First-principles data

Calculations on TiO₂ in Fd-3m with HSE yield a net magnetic moment of 0.00 μB/formula unit.
With HSE, we obtain for ZrCuKS₃ in P2₁/m a total spin moment per formula unit of 0.00 μB.
Calculations on half-Heusler SnPtMn with HSE12s yield a magnetic moment of 4.45 μB/formula unit.
Calculations on NaWF5 in C2/c with r2SCAN+U yield a net moment of 0.00 μB/formula unit.
With r²SCAN, we obtain for VHgO₃ in C2/m a net magnetic moment of 0.00 μB/formula unit.
With GGA-PBEsol, we obtain for Pb₃Ag₃YCa₂ in P-6m2 a total magnetic moment of 0.00 μB/formula unit.
With r²SCAN, we obtain for PaAu2Al in Fm-3m a net magnetic moment of 0.00 μB per formula unit.
Calculations on Cs5CoSeO2 in P4/mmm with r²SCAN (remark: another spin order may be lower) yield a net magnetic moment of 2.00 μB/formula unit.